First-principles data

Q: What does r²SCAN give for tetragonal MoTi2Mg in P4/mmm?
A: The Fermi-level DOS projected onto Ti 3d orbitals (per eV per Ti atom) is 1.15 and the Fermi-level DOS projected onto Mo 4d orbitals (per eV per Mo atom) is 0.53.

Task: estimate the r2SCAN+U result for Fe5Yb3O12 garnet.
Answer: formation energy relative to the convex hull 0.0 meV atom⁻¹, density 7.08 g/cm³ and SOC-corrected formation energy -2.429 eV/atom
In the lab, it shows a density of 7.082 g/cm³ (garnet, theoretical density from lattice constant).

Q: What does r²SCAN give for the (100) L10 RhV surface (V termination above Rh)?
A: The workfunction is 3.8 eV.

Task: estimate the r²SCAN result for tetragonal Zn2AuPd9 in P4/mmm.
Answer: interband ε_2 averaged over 800–2500 nm 46

Q: What does GGA-PBEsol give for Au_Zn in hexagonal Zn2NiSr2P3 in P63/mmc (sublattice concentration 1/12)?
A: The density of states within about 0.4 eV of the Fermi energy is 0.422 states/eV per atom.

Q: What does r²SCAN give for Ti3Pd3GeSi2 in P-62m?
A: The density of states at the Fermi energy is 0.53 per eV per atom.

Task: estimate the r2SCAN+U result for orthorhombic GaInCoO4 in Imma (temperature: 600 K).
Answer: single-grain lattice thermal conductivity κ_l (a axis, 100 nm grain) 5.4 W m⁻¹ K⁻¹, b-axis lattice thermal conductivity of a single 100 nm grain 6.0 W m⁻¹ K⁻¹ and κ_L along c in a single 100 nm grain 5.1 W m⁻¹ K⁻¹

Task: estimate the rVV10 result for W_Ta⁰ (6-fold site) in triclinic WTaS3Te in P1 (24-atom cell, chemical potentials of the pure elements).
Answer: defect formation enthalpy ΔH_f 0.9 eV

Task: estimate the r²SCAN result for orthorhombic Sn3SeTe2 in Immm (same cell size and shape as Pb3SeTe2).
Answer: avg. NN distance r_NN 3.165 Å and average distance from the Sn site to its 6 nearest neighbors 3.211 Å

Task: estimate the r2SCAN+SOC result for monoclinic Tl3HSe2O8 in C2/m.
Answer: r2SCAN gap with SOC 3.97 eV

Q: What does PBEsol+D3(BJ) give for rhombohedral Zn4AgAu3 in R-3m (under an applied pressure of 5 GPa)?
A: The calculated band-gap energy is 0.0 eV.

Q: What does r2SCAN with HSE06 band edges give for Cu_In in orthorhombic HfInCuS4 in Imma (Δμ at the growth limit of lowest defect ΔH_f)?
A: The formation energy (E_F = E_g/2) is 0.75 eV.

Q: What does r2SCAN+rVV10 give for monoclinic HfPu2Na3Se6 in C2/m?
A: The total magnetic moment per atom is 0.9 μ_B/atom.

Q: What does r²SCAN give for tetragonal Rh4Yb5Ge10 in P4/mbm?
A: The average QTAIM atomic volume of Yb is 15.7 Å³, the average QTAIM atomic volume of Rh is 20.1 Å³ and the average QTAIM atomic volume of Ge is 20.1 Å³.

Q: What does r²SCAN give for hexagonal RuLiRbO4 in P63?
A: The E_f is -1.5 eV/atom.

Task: estimate the GGA-PBEsol result for Sc6Zr2C6NH in Fm-3m.
Answer: volume 12 Å³/atom

Q: What does r2SCAN+U give for tetragonal UBa2F8 in I4/mmm?
A: The magnetisation μ_0M is 0.10 T.

Task: estimate the QSGW with the vertex result for trigonal Si2O3F2 in P321.
Answer: QP energy gap at the vertex-corrected QSGW level 11.69 eV and minimum vertical gap E_g,dir at the vertex-corrected QSGW level 11.89 eV

Q: What does r²SCAN give for tetragonal CoMoTa in I4mm (remark: doubtful)?
A: The E_f is 0.1 eV/atom.

Task: estimate the r²SCAN result for monoclinic Ir2La2Si in C2/c.
Answer: volume 22 Å³/atom

Task: estimate the r2SCAN+rVV10 result for trigonal Mo2WTe2Se2S2 in P3m1.
Answer: n(W 5d) per atom summed over filled states 4.8, DOS-weighted average of E − E_F over occupied W 5d states -4.37 eV, n(Mo 4d) per atom summed over filled states 5.4, DOS-weighted average of E − E_F over occupied Mo 4d states -2.97 eV, n(Te 5s) per atom summed over filled states 1.8 and DOS-weighted average of E − E_F over occupied Te 5s states -11.54 eV

Task: estimate the r2SCAN+U result for tetragonal VMn2O6 in P42/mnm.
Answer: unsigned quadrupole coupling constant (QCC) of V 10.9 MHz and highest NQR transition frequency for V 2.28 MHz

Q: What does r2SCAN+D3(BJ) give for VN2F4 in P-1?
A: The frequency of the lowest Γ-point optical mode (negative values denote imaginary frequencies) is 26.75 1/cm.

Q: What does r²SCAN give for orthorhombic CoCu2O3 in Pmmn?
A: The total magnetic moment per atom is 0.3 μ_B/atom.